Calculated properties

r2SCANh run on BeZnSe2 in C222, #21 finished: unit cell volume = 473.8 Å³, number of formula units Z = 6
r2SCAN+rVV10 run on PdSrTe in P63/mmc, #194 finished: volume of the unit cell = 156.5 Å³, number of formula units Z = 2
DFT-PBEsol run on Al2CuTi2 in I4mm, #107 finished: unit cell volume = 147.3 Å³, number of atoms in the cell = 10
N12 run on defect chalcopyrite Al2CdTe4 finished: volume of the conventional unit cell (Z = 2) = 449.7 Å³